Computed values

- Ti$_{6}$FeZn (I4/mmm, tetragonal): r2SCAN E above hull 71 meV/atom, atomisation energy per atom 4.33 eV per atom, density of states at the Fermi energy 1.02 per eV per atom, bare linear specific-heat coefficient γ$_{b}$ 19.28 mJ/(mol K²), ρ 5.36 g/cm³
- Sc$_{8}$Ag$_{2}$In (C2/m, monoclinic): r2SCAN E above hull 58 meV/atom, atomisation energy per atom 3.86 eV per atom, density of states at the Fermi energy 0.75 per eV per atom, bare linear specific-heat coefficient γ$_{b}$ 19.5 mJ/(mol K²), ρ 4.58 g/cm³
- Fr$_{2}$Cu$_{2}$Cl$_{5}$ (Imma, orthorhombic): r²SCAN+rVV10 E above hull 37 meV/atom, density of states at the Fermi energy 0.26 per eV per atom, bare linear specific-heat coefficient γ$_{b}$ 5.40 mJ/(mol K²), ρ 4.88 g/cm³, formation enthalpy with spin-orbit coupling -1.427 eV per atom
- Sc$_{2}$Ir$_{5}$InB$_{2}$ (P4/mbm, tetragonal): r2SCAN E above hull 0.0 meV/atom, atomisation energy per atom 6.66 eV per atom, density of states at the Fermi energy 0.14 per eV per atom, bare linear specific-heat coefficient γ$_{b}$ 3.4 mJ/(mol K²), ρ 14.04 g/cm³, formation enthalpy with spin-orbit coupling -0.794 eV per atom
- Cu$_{4}$SiP$_{10}$ (R3m, rhombohedral): r2SCAN E above hull 66 meV/atom, atomisation energy per atom 3.73 eV per atom, density of states at the Fermi energy 0.04 per eV per atom, bare linear specific-heat coefficient γ$_{b}$ 1.3 mJ/(mol K²), ρ 3.94 g/cm³
- Tl$_{3}$Ce$_{2}$MnSe$_{6}$ (C2/m, monoclinic): r²SCAN+rVV10 E above hull 25 meV/atom, atomisation energy per atom 4.20 eV per atom, density of states at the Fermi energy 0.93 per eV per atom, bare linear specific-heat coefficient γ$_{b}$ 26.3 mJ/(mol K²), ρ 6.92 g/cm³, formation enthalpy with spin-orbit coupling -1.217 eV per atom
- Li$_{2}$CuSn (F$\bar{4}$3m, cubic): r2SCAN E above hull 0.0 meV/atom, atomisation energy per atom 2.91 eV per atom, density of states at the Fermi energy 0.25 per eV per atom, bare linear specific-heat coefficient γ$_{b}$ 2.36 mJ/(mol K²), ρ 5.32 g/cm³, formation enthalpy with spin-orbit coupling -0.334 eV per atom
- BaCuOsO$_{5}$ (C2/c, monoclinic): r2SCAN E above hull 42 meV/atom, atomisation energy per atom 5.12 eV per atom, density of states at the Fermi energy 0.38 per eV per atom, bare linear specific-heat coefficient γ$_{b}$ 7.04 mJ/(mol K²), ρ 7.16 g/cm³, formation enthalpy with spin-orbit coupling -1.591 eV per atom
- La$_{3}$RuPd (P$\bar{1}$, triclinic): r2SCAN E above hull 52 meV/atom, atomisation energy per atom 4.91 eV per atom, density of states at the Fermi energy 0.78 per eV per atom, bare linear specific-heat coefficient γ$_{b}$ 9.20 mJ/(mol K²), ρ 7.25 g/cm³
- NiRuRh$_{2}$ (I4/mmm, tetragonal): r2SCAN E above hull 64 meV/atom, atomisation energy per atom 5.40 eV per atom, density of states at the Fermi energy 1.18 per eV per atom, bare linear specific-heat coefficient γ$_{b}$ 11.16 mJ/(mol K²), ρ 11.76 g/cm³
- Sc$_{3}$Hf$_{5}$As$_{8}$ (R$\bar{3}$m, rhombohedral): r2SCAN E above hull 27 meV/atom, atomisation energy per atom 5.48 eV per atom, density of states at the Fermi energy 0.40 per eV per atom, bare linear specific-heat coefficient γ$_{b}$ 14.9 mJ/(mol K²), ρ 8.48 g/cm³, formation enthalpy with spin-orbit coupling -1.297 eV per atom
- CsInH (R$\bar{3}$m, rhombohedral): r²SCAN+rVV10 E above hull 0.0 meV/atom, atomisation energy per atom 2.21 eV per atom, density of states at the Fermi energy 0.02 per eV per atom, bare linear specific-heat coefficient γ$_{b}$ 0.15 mJ/(mol K²), ρ 4.53 g/cm³